tetragonal SrBr2F [I4/mmm, tetragonal] by r2SCAN+rVV10 → theoretical Kane energy EP of the lowest direct interband transition 0.02 eV
cubic Ba2HfSnO6 (barium hafnium tin oxide) [Fm-3m, cubic] by DFT-r2SCAN → theoretical Kane energy EP of the lowest direct interband transition 0.00 eV
hexagonal KAgSe (potassium silver selenide) [P63/mmc, hexagonal] by r2SCAN+rVV10 → theoretical Kane energy EP of the lowest direct interband transition 5.16 eV
rhombohedral NaLuS2 (sodium lutetium sulfide) [R-3m, rhombohedral], gap: HSE06, wavelength: 450, thickness: 500 by r2SCAN+rVV10 → theoretical Kane energy EP of the lowest direct interband transition 3.04 eV
orthorhombic Cs2CdTiSe4 (cesium cadmium titanium selenide) [Fddd, orthorhombic] by DFT-r2SCAN → theoretical Kane energy EP of the lowest direct interband transition 0.01 eV
rhombohedral Sr2ZrTeO6 [R-3, rhombohedral] by DFT-r2SCAN → theoretical Kane energy EP of the lowest direct interband transition 1.74 eV
orthorhombic NbOCl2 [Pmn21, orthorhombic], gap: HSE06, wavelength: 589, thickness: 500 by DFT-r2SCAN → theoretical Kane energy EP of the lowest direct interband transition 0.01 eV
orthorhombic BaGeTeS [Pmn21, orthorhombic] by DFT-r2SCAN → theoretical Kane energy EP of the lowest direct interband transition 1.60 eV
orthorhombic LiCa3SnSb (lithium calcium tin antimonide) [Pmc21, orthorhombic], gap: G0W0, wavelength: 1064, thickness: 500 by DFT-r2SCAN → theoretical Kane energy EP of the lowest direct interband transition 0.96 eV
cubic Rb3TeF [Pm-3m, cubic] by DFT-r2SCAN → theoretical Kane energy EP of the lowest direct interband transition 6.15 eV
Li3BN2 [P42/mnm] by r2SCAN+rVV10 → theoretical Kane energy EP of the lowest direct interband transition 1.51 eV
petzite (Ag3AuTe2) by r2SCAN+rVV10 → theoretical Kane energy EP of the lowest direct interband transition 0.00 eV
Cd3(SeO3)2(SeO4) [P21] by DFT-r2SCAN → theoretical Kane energy EP of the lowest direct interband transition 0.02 eV
rock-salt BaO [Fm-3m] by DFT-r2SCAN → theoretical Kane energy EP of the lowest direct interband transition 0.00 eV
monoclinic Hg2Sb4O5Br4 [C2/c, monoclinic] by DFT-r2SCAN → theoretical Kane energy EP of the lowest direct interband transition 1.17 eV
monoclinic TiS3 (titanium sulfide) [P21/m, monoclinic] by r2SCAN+rVV10 → theoretical Kane energy EP of the lowest direct interband transition 0.00 eV, theoretical optical absorption edge minus bandgap 0.56 eV
Cd2SnO4 [Pbam] by r2SCAN+rVV10 → theoretical Kane energy EP of the lowest direct interband transition 0.00 eV
orthorhombic K2AuSb (potassium gold antimonide) [Cmcm, orthorhombic] by r2SCAN+rVV10 → theoretical Kane energy EP of the lowest direct interband transition 0.38 eV